First-principles data

| crystal | space group | theory | remark | total magnetic moment per formula unit [μB] |
|---|---|---|---|---|
| cubic Fe$_4$YPr | F$\bar{4}$3m, No. 216 | DFT (r2SCAN) | 4f moments left out | 7.94 |
| Ga10Si2O19 | Pm | DFT (r2SCAN) | - | 0.00 |